formula  space group  theory  result
Ir₂PdB₃  P6₃/mmc, No. 194  DFT-r2SCAN  unit cell volume 128.9 Å³; number of atoms in the cell 12; volume per atom 10.74 Å³
Pu₃BrCl₇  P3m1, No. 156  r2SCAN+rVV10  unit cell volume 363.5 Å³; number of formula units Z 1
Bi₁₂AuIn₁₉O₄₈  P1, No. 1  r2SCANh  unit cell volume (Z = 1) 1177 Å³
GePb₄C  Cm, No. 8  DFT-PBEsol  unit cell volume 344.5 Å³; number of formula units Z 2
Mg3Se2S  Cmc21  DFT-HSE06  unit cell volume 601.2 Å³; number of atoms in the cell 24
Zr₃Nb₅Pd₂  Amm2, No. 38  PET-MAD-S 1.6 (machine-learned potential)  unit cell volume (Z = 2) 373.5 Å³; volume per atom 18.68 Å³
KH  Fm-3m  DFT-r2SCAN  unit cell volume (Z = 4) 180.8 Å³; volume per atom 22.60 Å³
tetragonal SrZrO₃  -  SevenNet-l3i5 (machine-learned potential)  unit cell volume (Z = 4) 287.9 Å³